Computed values

Task: estimate the r2SCAN+rVV10 result for layered perovskite Rb2MgF4.
Answer: volume of the conventional unit cell (14 atoms) 221.8 Å³

Task: estimate the GGA-PBEsol result for Li4MgSb (space group P6/mmm).
Answer: cell volume 110.0 Å³, number of formula units Z 1 and volume per atom 18.34 Å³

Task: estimate the GGA-PBEsol result for RbInSnBr6 (space group P312, trigonal).
Answer: cell volume V 345.1 Å³ and number of formula units Z 1

Q: What does MACE-MPA-0+D3(BJ) (machine-learned potential) give for Zn4TeS3 (space group P-43m, cubic)?
A: The unit cell volume (8 atoms) is 173.4 Å³.

Task: estimate the MACE-MPA-0 (machine-learned potential) result for MnFeCo (space group Fmm2).
Answer: volume of the conventional unit cell (Z = 4) 134.2 Å³

Task: estimate the rev-vdW-DF2 result for WS3 (space group P4/ncc, tetragonal).
Answer: unit cell volume (Z = 4) 390.2 Å³

Q: What does PET-MAD-S 1.6 (machine-learned potential) give for Y3Ga2InN6 (space group Cm, monoclinic)?
A: The unit cell volume (Z = 2) is 306.2 Å³ and the volume per atom is 12.76 Å³.

Task: estimate the GGA-PBEsol result for CoAl3 (space group P4/mmm, tetragonal).
Answer: unit-cell volume (Z = 1) 55.47 Å³ and volume per atom 13.87 Å³

Q: What does r²SCAN give for WV3N4 (space group Pmm2, orthorhombic)?
A: The cell volume V is 71.49 Å³ and the number of formula units Z is 1.

Task: estimate the r2SCAN+U result for Cs3Co2TaO8 (space group P-3m1).
Answer: conventional cell volume 248.8 Å³ and number of formula units Z 1

Q: What does r²SCAN give for Ag4AuZn4 (space group I4/mmm)?
A: The unit cell volume (Z = 2) is 286.0 Å³.

Q: What does r²SCAN give for YMnRh (space group Imma, orthorhombic)?
A: The volume of the conventional unit cell is 217.3 Å³ and the number of atoms in the cell is 12.

Q: What does r²SCAN give for TiNiAgAl (space group F-43m, cubic)?
A: The volume of the conventional unit cell (16 atoms) is 229.2 Å³.

Task: estimate the GGA-PBE result for KLiNb2O6 (space group R32, rhombohedral).
Answer: cell volume V (hexagonal axes) 369.4 Å³ and number of formula units Z 3

Task: estimate the r²SCAN result for YSc2CuAl3Ge2 (space group Amm2, orthorhombic).
Answer: unit cell volume 324.0 Å³ and number of atoms in the cell 18

Task: estimate the rMS-RPBEl result for PdPtSi2 (space group Pmn2_1, orthorhombic).
Answer: unit-cell volume 118.4 Å³ and number of formula units Z 2

Task: estimate the OFR2 result for MgAgAs-type HfNiSn.
Answer: cell volume 220.9 Å³ and number of atoms in the cell 12

Task: estimate the r2SCAN+U result for tapiolite-(Mn) (MnTa2O6).
Answer: conventional cell volume 212.9 Å³ and number of formula units Z 2

Q: What does GGA-PBEsol give for VSiC2 (space group P3m1, trigonal)?
A: The cell volume V is 130.3 Å³, the number of formula units Z is 3 and the volume per atom is 10.86 Å³.

Q: What does SevenNet-l3i5 (machine-learned potential) give for FePtNi (space group Amm2, orthorhombic) (remark: doubtful: it relaxed to a cell whose proportions differ from the given one's by over 8%)?
A: The unit cell volume (12 atoms) is 153.3 Å³ and the volume per atom is 12.77 Å³.

Q: What does HSE give for TaNi2 (space group P6/mmm)?
A: The unit-cell volume (Z = 1) is 38.46 Å³ and the volume per atom is 12.82 Å³.

Task: estimate the r²SCAN result for BaBeSi (space group Pnma, orthorhombic).
Answer: cell volume 307.1 Å³ and number of formula units Z 4

Task: estimate the r2SCAN+D3(BJ) result for TiMoS3Se (space group P3m1, trigonal).
Answer: unit-cell volume 114.5 Å³ and number of atoms in the cell 6

Task: estimate the r²SCAN result for CuCdGaS3 (space group Cm, monoclinic).
Answer: cell volume 247.9 Å³, number of formula units Z 2 and volume per atom 20.66 Å³

Task: estimate the GGA-PBEsol result for PtSbSe (space group Pmn2_1, orthorhombic).
Answer: volume of the unit cell 132.5 Å³ and number of formula units Z 2

Q: What does GGA-PBE give for SnOS (space group P213)?
A: The volume of the unit cell is 195.8 Å³ and the number of formula units Z is 4.

Task: estimate the LDA result for diamond (C).
Answer: volume of the conventional unit cell 44.08 Å³, number of atoms in the cell 8 and volume per atom 5.510 Å³

Task: estimate the GGA-PBE result for TiMoC (space group I-4m2, tetragonal).
Answer: unit-cell volume (Z = 4) 156.2 Å³

Task: estimate the MACE-MPA-0 (machine-learned potential) result for Pd2Fe3Co2 (space group Imm2).
Answer: volume of the unit cell (14 atoms) 180.9 Å³

Task: estimate the r²SCAN result for Zr5Ta (space group P-62m, hexagonal).
Answer: unit cell volume 134.8 Å³ and number of atoms in the cell 6

Task: estimate the r2SCAN+rVV10 result for La2Cr2CSi2 (space group I4/mmm, tetragonal).
Answer: volume of the conventional unit cell (Z = 2) 257.2 Å³

Task: estimate the GGA-PBEsol result for stannite Cu2CdSnS4 (space group I-42m, tetragonal).
Answer: cell volume V (Z = 2) 332.0 Å³